Computed values

Cu4InGaAl2S8 in Amm2
functional: SevenNet-0 (machine-learned potential)
conventional cell volume (32 atoms): 623.0 Å³
volume per atom: 19.47 Å³